Ag₂Br₉MgRb₃ (P3̄m1) / r²SCAN+rVV10 / reflectance dip wavelength 480 nm / reflectance at the dip minimum 1 %
La7Al (Fm-3m) / DFT-r2SCAN / reflectance dip wavelength 690 nm / reflectance at the dip minimum 71 %
As₂CaRh (I4/mmm) / DFT-r2SCAN / reflectance dip wavelength 580 nm / reflectance at the dip minimum 47 %
Ba₄GePt₃ (Pmm2) / DFT-r2SCAN / reflectance dip wavelength 480 nm / reflectance at the dip minimum 37 %
LiMgPtSc (F4̄3m) / DFT-r2SCAN / reflectance dip wavelength 680 nm / reflectance at the dip minimum 30 %
Y8P3S4 (C2/m) / DFT-r2SCAN / reflectance dip wavelength 440 nm / reflectance at the dip minimum 21 %
Y2InAs (Cmcm) / r²SCAN+rVV10 / reflectance dip wavelength 560 nm / reflectance at the dip minimum 36 %
As₂CaCuPd (I4̄m2) / DFT-r2SCAN / reflectance dip wavelength 460 nm / reflectance at the dip minimum 42 %
Al₂GaGe (R3m) / DFT-r2SCAN / reflectance dip wavelength 500 nm / reflectance at the dip minimum 62 %
CuMg₁₁Y (C2/m) / DFT-r2SCAN / reflectance dip wavelength 720 nm / reflectance at the dip minimum 73 %
Cu₃La₄O₄S₄ (I4̄2m) / DFT-r2SCAN / reflectance dip wavelength 620 nm / reflectance at the dip minimum 16 %
Ba4Pt2In3 (C2/m) / DFT-r2SCAN / reflectance dip wavelength 410 nm / reflectance at the dip minimum 38 %
Ba2Ag4Sb3As (P-4m2) / r²SCAN+rVV10 / reflectance dip wavelength 660 nm / reflectance at the dip minimum 28 %
AlAu₆Ba (R3̄m) / DFT-r2SCAN / reflectance dip wavelength 740 nm / reflectance at the dip minimum 57 %
AlTiVW (F4̄3m) / DFT-r2SCAN / reflectance dip wavelength 560 nm / reflectance at the dip minimum 50 %
La4Pd12Sn (Im-3m) / DFT-r2SCAN / reflectance dip wavelength 740 nm / reflectance at the dip minimum 44 %